Calculated properties

r²SCAN gives SrCoMoN$_{3}$ [C2/m, #12] an energy of formation of -0.50 eV per atom.
r2SCAN+rVV10 gives La$_{2}$FeRhTe$_{6}$ [P2$_{1}$/c, #14] an energy of formation of -1.03 eV per atom.